r2SCAN+rVV10 gives MnRhAs (space group P-62m) a density ρ of 8.69 g/cm^3, a cohesive energy (E<sub>coh</sub>) of 4.64 eV per atom and a DOS(E<sub>F</sub>) of 0.52 per eV per atom. r2SCAN+D4 gives NbTeBr<sub>3</sub> (space group P2/c) a magnetic moment per atom of 0.0 μB/atom. DFT (LDA) gives a sheet of TaSe2 (space group P63/mmc) (1 layer) a cleavage energy E<sub>cl</sub> of 0.2 J/m^2. r2SCAN+rVV10 gives zinc hydroxide (space group Cmc2<sub>1</sub>) (no spin) a density ρ of 4.08 g/cm^3 and a cohesive energy (E<sub>coh</sub>) of 3.69 eV per atom. When Zn(OH)2 (P212121) is measured, the density is 3.03 g/cm³. DFT (LDA) gives AlInO<sub>3</sub> (space group R3c) (on the lattice of ScInO3) a theoretical lowest direct band-gap energy E<sub>dir</sub> of 1.536 eV. DFT-PBE gives BaCuF<sub>4</sub> (space group R-3) a magnetic moment per atom of 0.2 μB/atom. r2SCAN+rVV10 predicts that Ge2(OH)Br·H2O (space group Cm) has a volume of 16 Å³/atom. DFT (r2SCAN) predicts that Na<sub>2</sub>MnF<sub>4</sub> (space group P4<sub>1</sub>22) (remark: the magnetic order is undecided) has a maximum local moment m<sub>max</sub> of 4.19 Bohr magnetons, a saturation magnetic polarisation J<sub>s</sub> of 0.59 T and an energy by which FM order is favored over the best competing order of 0.0 meV per magnetic atom. the learned potential PET-MAD, at its own relaxed structure and not DFT's predicts that CuH<sub>2</sub>F<sub>4</sub> (space group P2<sub>1</sub>/c) has a volume V after geometry optimisation with a machine-learned force field of 10.53 Å³/atom, an E<sub>f</sub> (MLIP energies, MLIP-relaxed geometries) of -1.620 eV per atom and an energy relative to competing phases from a machine-learning potential at its own optimized geometries of 53 meV/atom. DFT (r2SCAN) gives tricalcium uranate (space group R-3) a density ρ of 4.95 g/cm^3, an E<sub>compound</sub> − E<sub>competing</sub> phases of -44 meV/atom and a cohesive energy (E<sub>coh</sub>) of 6.30 eV per atom. DFT-PBEsol gives MoCoCu<sub>2</sub> (space group P4mm) a minimum optical phonon frequency ω<sub>min</sub> at the Γ point (imaginary modes negative) of 144.5 cm^-1, a 300 K lattice-scattering resistivity in the basal plane of 17.69 uOhm cm, a phonon resistivity ρ<sub>ph</sub> parallel to c at T = 300 K of 31.44 uOhm cm, a λ of 0.376 and an electronic mean free path ℓ at 300 K of 6.224 nm. MACE-MPA-0 (machine-learned potential) predicts that beta-cobalt aluminide has a volume of 12 Å³/atom. DFT (r2SCAN) predicts that RuPtIn2Sn2 (space group R-3m) has a heat of formation of -0.3 eV per atom. r2SCAN+rVV10, from the optical spectrum predicts that Na<sub>2</sub>InPb (space group Pmmm) has a ħω_p (Drude) of 7.41 eV. DFT-PBEsol gives BaCdAs<sub>2</sub>O<sub>7</sub> (space group P-1) (+3% biaxial strain in the (001) plane) a maximum distance from As to its first-shell neighbors of 1.791 angstrom and an ε<sub>⊥</sub> (normal to the (001) plane) of -2.378 %. DFT (r2SCAN) gives SrCu<sub>2</sub>ZnO<sub>4</sub> (space group P4/mmm) a maximum local moment m<sub>max</sub> of 0.50 Bohr magnetons, a saturation magnetic polarisation J<sub>s</sub> of 0.00 T, a magnitude of the spin polarization at the Fermi level of 0.0 % and an energy by which FM order is favored over the best competing order of -59 meV per magnetic atom. DFT-PBEsol predicts that Ra3Ba (space group Pm-3m) has a theoretical band gap E<sub>g</sub> of 0.0 eV. DFT-PBEsol predicts that the point defect V<sub>La</sub><sup>0</sup> in lanthanum nickel borocarbide (space group I4/mmm) (30-atom cell) has a mean radial shift ⟨Δr⟩ of the defect's first neighbours (negative if inward) of 0.011 angstrom and a maximum host-atom displacement Δr<sub>max</sub> of 0.064 angstrom. RPBE gives B3 zinc oxide (at 5 GPa) a reciprocal of the direction-averaged inverse hole effective mass of 0.382 m0. Experiment gives ZnO (wurtzite, P63mc) at ambient pressure a hole mass of 0.59 m_e. DFT-PBEsol gives Pb2CdTe3 (space group P-3m1) a minimum optical phonon frequency ω<sub>min</sub> at the Γ point (imaginary modes negative) of 50.40 cm^-1. HSE06+D3 predicts that VCl2·2H2O (space group C2/m) has a theoretical direct band gap of 4.23 eV and a density ρ of 2.39 g/cm^3. hybrid DFT (HSE06) gives Pb<sub>2</sub>LaF<sub>7</sub> (space group Imm2) a heat of formation of -3.1 eV per atom. r2SCAN+rVV10 gives CsCaHF<sub>2</sub> (space group P4/mmm) a heat of formation of -2.7 eV per atom. r2SCAN+rVV10, with polar phonons by Feynman's polaron gives bismuth triiodide (space group R-3c) an electron large-polaron effective mass of 0.516 m0 and a phonon-renormalized hole mass (Fröhlich polaron) of 0.422 m0.